Computed values

When SnTaTi in I4/mmm, no. 139 is calculated with DFT (r2SCAN), the resistivity–mean free path product along the worst axis is 21.4 ×10⁻¹⁶ Ω m².

We ran DFT (r2SCAN) on NiSi3Zr2 in Fmmm, no. 69 and found that its resistivity–mean free path product along the worst axis is 56.7 ×10⁻¹⁶ Ω m².

When InMg5Sc6 in Cmmm, no. 65 is calculated with DFT (r2SCAN), the resistivity–mean free path product along the worst axis is 25.0 ×10⁻¹⁶ Ω m².

We ran DFT (r2SCAN) on CoGa6Ni5 in Immm, no. 71 and found that its resistivity–mean free path product along the worst axis is 14.8 ×10⁻¹⁶ Ω m².

We ran r2SCAN+rVV10 on Ag5GaTe6 in C2/m and found that its resistivity–mean free path product along the worst axis is 24.0 ×10⁻¹⁶ Ω m².

When RhTa2Te6 in C2/m, no. 12 is calculated with r2SCAN+rVV10, the resistivity–mean free path product along the worst axis is 69.9 ×10⁻¹⁶ Ω m².

When Mo6Nb5V in Immm, no. 71 is calculated with DFT (r2SCAN), the resistivity–mean free path product along the worst axis is 8.34 ×10⁻¹⁶ Ω m².

We ran DFT (r2SCAN) on Sr2Rh4AuSb3 in P-4m2 and found that its resistivity–mean free path product along the worst axis is 33.4 ×10⁻¹⁶ Ω m².

We ran DFT (r2SCAN) on CoIrNi in C2/m, no. 12 and found that its resistivity–mean free path product along the worst axis is 10.8 ×10⁻¹⁶ Ω m² and its current spin polarization is 29 %.

We ran DFT (r2SCAN) on BeNi2Sc2 in C2/c, no. 15 and found that its resistivity–mean free path product along the worst axis is 23.6 ×10⁻¹⁶ Ω m².

We ran DFT (r2SCAN) on LaRh2Sn in R-3m, no. 166 and found that its resistivity–mean free path product along the worst axis is 25.3 ×10⁻¹⁶ Ω m².

When AlLa2MgTe5 in Cmc21, no. 36 is calculated with r2SCAN+rVV10, the resistivity–mean free path product along the worst axis is 564 ×10⁻¹⁶ Ω m².

We ran DFT (r2SCAN) on CuPd9V2 in P4/mmm, no. 123 and found that its resistivity–mean free path product along the worst axis is 25.6 ×10⁻¹⁶ Ω m².

We ran DFT (r2SCAN) on Ag4Al5 in Cm, no. 8 and found that its resistivity–mean free path product along the worst axis is 13.3 ×10⁻¹⁶ Ω m².

When CeNi4Si in Cmmm, no. 65 is calculated with DFT (r2SCAN), the resistivity–mean free path product along the worst axis is 15.4 ×10⁻¹⁶ Ω m².

We ran DFT (r2SCAN) on Cu2MnSc3 in P4/mmm, no. 123 and found that its resistivity–mean free path product along the worst axis is 59.0 ×10⁻¹⁶ Ω m².